At the r2SCAN level, the (10-1) surface of Sc2HfP3 (space group C2/m) (ending in Sc2HfP3 over Sc2HfP3) shows an electron work function of 3.78 eV.